Calculated properties

Crystal & Space group & System & Theory & Remark & Result & measured \\
\hline
half-Heusler TiFeTe & - & holes in the valence band & r2SCAN+SOC & The undoped crystal's own electrons and holes change the coefficient by 10 μV/K or more up to 10¹⁸ per cm³ at 900 K, and the second set's often at heavier doping and lower temperature too. Those values hang on the gap, and on giving electrons and holes the same relaxation time. r2SCAN usually makes a gap too narrow & highest power factor over relaxation time (300 K) 35 ×10¹⁰ W/(m K² s); highest power factor over relaxation time (600 K) 81 ×10¹⁰ W/(m K² s); highest power factor over relaxation time (900 K) 110 ×10¹⁰ W/(m K² s) & - \\
Ti2PbBaO6 & #25 & - & DFT (PBEsol) & - & elastic Debye temperature 431.9 K & - \\
CrON & #12 & - & DFT (r2SCAN) & - & shear modulus 166 GPa; Young's modulus 409 GPa; Poisson ratio 0.23; density 5.41 g/cm³; hydrostatic bulk modulus 246 GPa; universal anisotropy index 0.53 & - \\
Ga5In3As8 & #160 & ordering with R3m symmetry, 38% of pairs unlike & hybrid DFT (HSE06) & - & theoretical band gap 0.6 eV & - \\
PdPtHf4 & #123 & - & DFT (PBEsol) & - & formation energy -0.6 eV/atom & - \\
Co3NbB2 & #191 & - & DFT (r2SCAN) & - & reflectance (450 nm) 53 %; reflectance (550 nm) 59 %; reflectance (633 nm) 61 %; reflectance (650 nm) 61 % & - \\
Sn3Pd4ScCa2 & #115 & - & DFT (r2SCAN) & - & formation energy -0.8 eV/atom & - \\
Ag2SrO2 & #141 & - & DFT (r2SCAN) & - & field gradient Vzz (Ag) -20.5 ×10²¹ V/m²; field gradient's asymmetry (Ag) 0.47; field gradient Vzz (Sr) -11.6 ×10²¹ V/m²; field gradient's asymmetry (Sr) 0.00; quadrupole coupling size (Sr) 85.8 MHz; highest NQR line (Sr) 14.3 MHz & - \\
CoNi & P4/nmm & - & DFT (r2SCAN) & - & quadrupole coupling size (Ni) 2.83 MHz; highest NQR line (Ni) 1.41 MHz & - \\
SrCaFeH6 & F-43m & - & hybrid DFT (HSE06) & - & density 3.373 g/cm³; mean distance to the nearest neighbour 1.827 Å; lattice constant a 7.201 Å; mean distance from the Fe site to its 6 nearest neighbours 1.620 Å & - \\
Ge2Si3 & #166 & - & DFT-LDA & - & volume 20 Å³/atom & - \\
amorphous Hf-doped ZnO (20 cation % Hf) & - & - & r2SCAN+rVV10 & a learned potential made the glass; this method failed its lab check; its conductivities tend to be low & Allen-Feldman thermal conductivity at 300 K 0.754 W/(m K); thermal diffusivity at 300 K 0.282 mm²/s & - \\
amorphous Si90H10 at 2.199 g/cm³ & - & - & r2SCAN with HSE06's shift & a learned potential made the glass; this method failed a lab check: refractive index & refractive index at 633 nm 4.131 & - \\
amorphous Ta2O5 & - & Fe(Ta) defect, ⟨…⟩ over sites & hybrid DFT (HSE06) & this method failed its lab check; a learned potential made the glass & transition level above valence band (0/-1) 1.35 eV; transition level below conduction band (0/-1) 3.53 eV; transition level above valence band (-1/-2) 1.55 eV; transition level below conduction band (-1/-2) 3.34 eV; transition level above valence band (-2/-3) 3.81 eV; transition level below conduction band (-2/-3) 1.07 eV & - \\
VTlCsS3 & #2 & - & r2SCAN+rVV10 shifted to the HSE06 gap & - & refractive index at 589 nm (at 5° from a) 2.31; refractive index at 589 nm (at 41° from b) 2.43; refractive index at 589 nm (at 26° from c) 2.96 & - \\
Cr2Co3H6 & C2/m & - & DFT (r2SCAN) & - & shear modulus 73 GPa; Young's modulus 178 GPa & - \\
Sc6O2N & #148 & - & DFT (r2SCAN) & - & field gradient's asymmetry (N) 0.00 & - \\
CuSe2 & Pa-3 & - & DFT (r2SCAN) & - & electron phonon coupling lambda 0.61; three lowest branches share of lambda 25 %; superconducting temperature 2.0 K; superconducting temperature anisotropic 2.1 K; superconducting temperature by McMillan's formula 2.3 K; superconducting temperature by Allen and Dynes formula 2.3 K & superconducting temperature 2.4 K (pyrite, synthesized under high pressure) \\
Al2TaNb & #65 & - & MS1 & - & formation energy -0.3 eV/atom & - \\
Rh2MgSr2 & #71 & - & DFT (r2SCAN) & - & elastic constant (C11) 90.9 GPa; elastic constant (C12) 58.1 GPa; elastic constant (C13) 32.7 GPa; elastic constant (C22) 101 GPa; elastic constant (C23) 32.1 GPa; elastic constant (C33) 84.5 GPa & - \\
Pd4Mg2ScCa & #166 & - & DFT (r2SCAN) & - & colour CIELAB (L*) 78; colour CIELAB (a*) -1; colour CIELAB (b*) 6; colour CIELAB (C*) 6 & - \\
Nb2TaAsP2 & #44 & - & PET-OMAD-S (machine-learned potential) & without LO-TO splitting & highest zone-center phonon 379 cm-1 & - \\
Al2Mg2Se5 & #164 & pressure: 2 GPa & r2SCAN+D3(BJ) & - & electron effective mass 0.39 m_e & - \\
AlIn3Ca6 & #11 & - & DFT (r2SCAN) & - & states at the Fermi level 0.36 per eV per atom & - \\